First-principles data

1. alpha-PtO2 (P-3m1, #164): rev-vdW-DF2 volume of the unit cell (3 atoms) 35.09 Å³
2. Sc2Ge2S5 (P-3m1): rev-vdW-DF2 volume of the unit cell 186.0 Å³, number of formula units Z 1
3. θ-Al2O3 (C2/m, #12): r2SCAN volume of the unit cell (Z = 4) 187.4 Å³, volume per atom 9.370 Å³
4. Pt2KB2 (Cmcm, #63): r2SCAN volume of the unit cell (20 atoms) 403.0 Å³, volume per atom 20.15 Å³
5. PdBaSb2 (Cmcm, #63): vdW-DF-cx volume of the unit cell 442.4 Å³, number of atoms in the cell 16, volume per atom 27.65 Å³
6. GeNb2O7 (C2, #5): r2SCAN volume of the unit cell (Z = 2) 252.2 Å³
7. Cd2Si2PSbAs2 (C2, #5): LDA volume of the unit cell (16 atoms) 377.9 Å³, volume per atom 23.62 Å³
8. ZnCo (P-6m2, #187): optB86b-vdW volume of the unit cell 23.80 Å³, number of formula units Z 1
9. tetragonal tungsten bronze Nb5Ba3O15: r2SCAN+rVV10 volume of the unit cell (Z = 2) 632.5 Å³
10. GeSSe (P3m1, #156): PET-OMat-S+D3(BJ) (machine-learned potential) volume of the unit cell (3 atoms) 63.57 Å³
11. Ta2Nb4C3 (C2/m): PET-OMAD-S (machine-learned potential) volume of the unit cell 247.5 Å³, number of atoms in the cell 18
12. Sn2Rh4Sr (I4/mcm, #140): PBE volume of the unit cell (Z = 4) 556.1 Å³, volume per atom 19.86 Å³
13. GaReSi (Fdd2, #43): r2SCAN+rVV10 volume of the unit cell (24 atoms) 324.0 Å³
14. HfBa2O4 (I4/mmm, #139): MACE-MPA-0 (machine-learned potential) volume of the unit cell 240.3 Å³, number of atoms in the cell 14
15. Ga4Zn7Ca3 (C2/m, #12): r2SCAN volume of the unit cell (28 atoms) 513.2 Å³
16. α-HgS: optPBE-vdW volume of the unit cell 158.4 Å³, number of formula units Z 3
17. WCr3V8 (C2/m, #12): r2SCAN volume of the unit cell 310.9 Å³, number of formula units Z 2
18. Yb2Ti2O7 (Fd-3m): r2SCAN volume of the unit cell (Z = 8) 1005 Å³
19. ZnS (P3m1, #156): PBEsol volume of the unit cell (48 atoms) 922.3 Å³
20. InPd3Sr2 (R-3m, #166): rVV10 volume of the unit cell (hexagonal axes, Z = 3) 411.3 Å³
21. W2C (Pbcn, #60): r2SCAN volume of the unit cell 149.3 Å³, number of formula units Z 4, volume per atom 12.44 Å³
22. RbGeCl3 (R3m, #160): r2SCAN+rVV10 volume of the unit cell (hexagonal axes, 15 atoms) 442.2 Å³
23. ZrCr2MgTe5 (Cm, #8): r2SCAN+rVV10 volume of the unit cell (144 atoms) 3761 Å³
24. Ti6Bi7PrO24 (P1, #1): r2SCAN volume of the unit cell (38 atoms) 489.8 Å³